r²SCAN run on Ge5Si11 (P1), Ge and Si on each other's sites, charge: 0 finished: total energy change on exchanging the positions of two nearby atoms = -0.01 eV